Computed values

Within r²SCAN, TiW7 (R-3m) is found to have a plasma frequency ω_p of 5.32 eV, a r.m.s. Fermi speed of 7.04 ×10⁵ m/s, a ρ_0λ product of 13.5 ×10⁻¹⁶ Ω m², a smallest principal plasma frequency of 5.30 eV, a Drude plasma energy (maximum over directions) of 5.38 eV and a resistivity × MFP along the best axis of 12.9 ×10⁻¹⁶ Ω m².